Computed values

compound & symmetry & theory & result \\
\hline
Mg$_2$LaInSi & I4mm & optB88-vdW & cell volume (Z = 2) 239.4 Å³ \\
Mn$_2$AsSb & P$\bar{6}$m2 & DFT (r2SCAN) & unit cell volume 78.72 Å³; number of formula units Z 1 \\